DFT results

We ran r2SCAN on Cs₃KZn₂H₈ in P-3m1, No. 164 and found that its EFG tensor eigenvalue V_zz for K is -0.25 ×10²¹ V/m², its potassium electric field gradient (EFG) asymmetry parameter is 0.00, its absolute value of eQV_zz/h at the potassium nucleus is 0.365 MHz, its highest K NQR frequency is 0.183 MHz, its EFG tensor eigenvalue V_zz for Zn is -2.93 ×10²¹ V/m² and its zinc electric field gradient (EFG) asymmetry parameter is 0.00.
When Y₂HfCo in Pnma, No. 62 is calculated with r2SCAN, the EFG tensor eigenvalue V_zz for Co is -8.39 ×10²¹ V/m², the cobalt electric field gradient (EFG) asymmetry parameter is 0.58, the absolute value of eQV_zz/h at the cobalt nucleus is 85.2 MHz and the highest Co NQR frequency is 17.6 MHz.
When Na₂MnScS₄ in P2/m, No. 10 is calculated with r2SCAN, the EFG tensor eigenvalue V_zz for Mn is 1.63 ×10²¹ V/m², the manganese electric field gradient (EFG) asymmetry parameter is 0.33, the absolute value of eQV_zz/h at the manganese nucleus is 13.0 MHz, the highest Mn NQR frequency is 3.83 MHz, the EFG tensor eigenvalue V_zz for Sc is -1.39 ×10²¹ V/m² and the scandium electric field gradient (EFG) asymmetry parameter is 0.12.
When Li₄CeY₃S₈ in R-3m, No. 166 is calculated with r2SCAN, the EFG tensor eigenvalue V_zz for Y is 1.37 ×10²¹ V/m² and the yttrium electric field gradient (EFG) asymmetry parameter is 0.30.
We ran r2SCAN on Ce2Ru2Sn in Cmmm and found that its EFG tensor eigenvalue V_zz for Ru is -17.6 ×10²¹ V/m², its ruthenium electric field gradient (EFG) asymmetry parameter is 0.28, its absolute value of eQV_zz/h at the ruthenium nucleus is 196 MHz, its highest Ru NQR frequency is 57.9 MHz, its EFG tensor eigenvalue V_zz for Sn is -23.1 ×10²¹ V/m² and its tin electric field gradient (EFG) asymmetry parameter is 0.08.
We ran r2SCAN on Ti₄GeSiN₂ in P-6m2, No. 187 and found that its EFG tensor eigenvalue V_zz for Ge is -19.5 ×10²¹ V/m², its germanium electric field gradient (EFG) asymmetry parameter is 0.00, its absolute value of eQV_zz/h at the germanium nucleus is 92.4 MHz, its highest Ge NQR frequency is 15.4 MHz, its EFG tensor eigenvalue V_zz for Si is -7.82 ×10²¹ V/m² and its silicon electric field gradient (EFG) asymmetry parameter is 0.00.
When Co₅Pd in C2/m, No. 12 is calculated with r2SCAN, the EFG tensor eigenvalue V_zz for Pd is 1.95 ×10²¹ V/m², the palladium electric field gradient (EFG) asymmetry parameter is 0.85, the absolute value of eQV_zz/h at the palladium nucleus is 31.1 MHz and the highest Pd NQR frequency is 8.44 MHz.
When Y247 (Y247) is calculated with r2SCAN, the EFG tensor eigenvalue V_zz for Y is -1.90 ×10²¹ V/m² and the yttrium electric field gradient (EFG) asymmetry parameter is 0.62.
When AgSe6I2 in P-1 is calculated with r²SCAN+rVV10, the EFG tensor eigenvalue V_zz for Ag is -1.23 ×10²¹ V/m², the silver electric field gradient (EFG) asymmetry parameter is 0.61, the EFG tensor eigenvalue V_zz for I is 31.8 ×10²¹ V/m², the iodine electric field gradient (EFG) asymmetry parameter is 0.28, the absolute value of eQV_zz/h at the iodine nucleus is 529 MHz and the highest I NQR frequency is 156 MHz.
We ran r2SCAN on La₂Fe₂In in Immm, No. 71 and found that its EFG tensor eigenvalue V_zz for In is 8.92 ×10²¹ V/m², its indium electric field gradient (EFG) asymmetry parameter is 0.10, its absolute value of eQV_zz/h at the indium nucleus is 167 MHz and its highest In NQR frequency is 27.7 MHz.
When Y₅PdTe₄ in I4/m, No. 87 is calculated with r²SCAN+rVV10, the EFG tensor eigenvalue V_zz for Pd is -16.9 ×10²¹ V/m², the palladium electric field gradient (EFG) asymmetry parameter is 0.00, the absolute value of eQV_zz/h at the palladium nucleus is 270 MHz, the highest Pd NQR frequency is 81.0 MHz, the EFG tensor eigenvalue V_zz for Te is 4.74 ×10²¹ V/m² and the tellurium electric field gradient (EFG) asymmetry parameter is 0.90.
When Cd4Be3Si3O12Se in P-43n is calculated with r2SCAN, the EFG tensor eigenvalue V_zz for Se is 0.00 ×10²¹ V/m².
We ran r²SCAN+rVV10 on C₁₆H₁₂NiO₁₂ in P-1, No. 2 and found that its EFG tensor eigenvalue V_zz for Ni is -1.12 ×10²¹ V/m², its nickel electric field gradient (EFG) asymmetry parameter is 0.92, its absolute value of eQV_zz/h at the nickel nucleus is 4.37 MHz and its highest Ni NQR frequency is 2.48 MHz.
We ran r2SCAN on Y₂PdGa₆ in Fm-3m, No. 225 and found that its EFG tensor eigenvalue V_zz for Y is 0.00 ×10²¹ V/m², its EFG tensor eigenvalue V_zz for Pd is 0.00 ×10²¹ V/m², its EFG tensor eigenvalue V_zz for Ga is -0.56 ×10²¹ V/m², its gallium electric field gradient (EFG) asymmetry parameter is 0.00, its absolute value of eQV_zz/h at the gallium nucleus is 2.31 MHz and its highest Ga NQR frequency is 1.15 MHz.
We ran r²SCAN+rVV10 on Cu2TaSe4 in P-42m and found that its EFG tensor eigenvalue V_zz for Cu is 1.31 ×10²¹ V/m², its copper electric field gradient (EFG) asymmetry parameter is 0.24, its absolute value of eQV_zz/h at the copper nucleus is 6.97 MHz, its highest Cu NQR frequency is 3.52 MHz, its EFG tensor eigenvalue V_zz for Ta is 14.5 ×10²¹ V/m² and its tantalum electric field gradient (EFG) asymmetry parameter is 0.00.
When Sr₃(BO₃)P in P6₃/mmc, No. 194 is calculated with r2SCAN, the EFG tensor eigenvalue V_zz for B is 2.78 ×10²¹ V/m², the boron electric field gradient (EFG) asymmetry parameter is 0.00, the absolute value of eQV_zz/h at the boron nucleus is 2.73 MHz, the highest B NQR frequency is 1.36 MHz, the EFG tensor eigenvalue V_zz for P is -2.02 ×10²¹ V/m² and the phosphorus electric field gradient (EFG) asymmetry parameter is 0.00.
We ran r2SCAN on Zr₂In₅ in P4/mbm, No. 127 and found that its EFG tensor eigenvalue V_zz for Zr is -5.78 ×10²¹ V/m², its zirconium electric field gradient (EFG) asymmetry parameter is 0.48, its absolute value of eQV_zz/h at the zirconium nucleus is 24.6 MHz and its highest Zr NQR frequency is 7.08 MHz.
When PbLu₂Te₄ in P2/m, No. 10 is calculated with r²SCAN+rVV10, the EFG tensor eigenvalue V_zz for Pb is -9.21 ×10²¹ V/m² and the lead electric field gradient (EFG) asymmetry parameter is 0.32.
We ran r²SCAN+rVV10 on InPO₃ in P-42₁c, No. 114 and found that its EFG tensor eigenvalue V_zz for P is -7.73 ×10²¹ V/m² and its phosphorus electric field gradient (EFG) asymmetry parameter is 0.64.
We ran r²SCAN+rVV10 on Mg₂CdTeSe₂ in Cmc2₁, No. 36 and found that its EFG tensor eigenvalue V_zz for Te is -10.7 ×10²¹ V/m², its tellurium electric field gradient (EFG) asymmetry parameter is 0.78, its EFG tensor eigenvalue V_zz for Se is 7.04 ×10²¹ V/m² and its selenium electric field gradient (EFG) asymmetry parameter is 0.18.
We ran r2SCAN on Ca2Co2Ir3B4 in Fmmm and found that its EFG tensor eigenvalue V_zz for Ca is -2.39 ×10²¹ V/m², its calcium electric field gradient (EFG) asymmetry parameter is 0.89, its absolute value of eQV_zz/h at the calcium nucleus is 2.35 MHz, its highest Ca NQR frequency is 0.461 MHz, its EFG tensor eigenvalue V_zz for Co is -2.96 ×10²¹ V/m² and its cobalt electric field gradient (EFG) asymmetry parameter is 0.91.
We ran r2SCAN on La₂H₄S in R-3m, No. 166 and found that its EFG tensor eigenvalue V_zz for La is 6.89 ×10²¹ V/m², its lanthanum electric field gradient (EFG) asymmetry parameter is 0.00, its absolute value of eQV_zz/h at the lanthanum nucleus is 34.3 MHz, its highest La NQR frequency is 7.36 MHz, its EFG tensor eigenvalue V_zz for S is -0.198 ×10²¹ V/m² and its sulfur electric field gradient (EFG) asymmetry parameter is 0.00.
When NiRhSb6 in C2/m is calculated with r²SCAN+rVV10, the EFG tensor eigenvalue V_zz for Ni is -1.77 ×10²¹ V/m², the nickel electric field gradient (EFG) asymmetry parameter is 0.47, the absolute value of eQV_zz/h at the nickel nucleus is 6.94 MHz, the highest Ni NQR frequency is 3.60 MHz, the EFG tensor eigenvalue V_zz for Rh is -2.40 ×10²¹ V/m² and the rhodium electric field gradient (EFG) asymmetry parameter is 0.24.
We ran r²SCAN+U on MnCrO4 in P21/c and found that its EFG tensor eigenvalue V_zz for Mn is 2.51 ×10²¹ V/m², its manganese electric field gradient (EFG) asymmetry parameter is 0.72, its absolute value of eQV_zz/h at the manganese nucleus is 20.0 MHz, its highest Mn NQR frequency is 5.55 MHz, its EFG tensor eigenvalue V_zz for Cr is -1.62 ×10²¹ V/m² and its chromium electric field gradient (EFG) asymmetry parameter is 0.53.